[r2SCAN meta-GGA] antiperovskite Ca₃SnO (Pm3̄m), tin-119 Mössbauer spectra: isomer shift against CaSnO3 or SnO2 (Sn) = 1.65 mm/s, quadrupole splitting (Sn) = 0.00 mm/s
[r2SCAN meta-GGA] Zr₂Ni₂Sn (Cmmm), tin-119 Mössbauer spectra: isomer shift against CaSnO3 or SnO2 (Sn) = 1.69 mm/s, quadrupole splitting (Sn) = 1.43 mm/s, field gradient Vzz (Sn) = -15.2 ×10²¹ V/m², field gradient's asymmetry (Sn) = 0.92